DFT results

Crystal; Symmetry; System; Method; Remark; Top optical phonon [cm-1]
silver aluminium sulfide (AgAlS₂); P3m1; +3% biaxial strain in (0001), no Poisson relaxation; r²SCAN; without LO-TO splitting; 413
molybdenum zirconium carbide (MoZr₂C₃); P3m1; -; PET-OMat-S (machine-learned potential); without LO-TO splitting; 640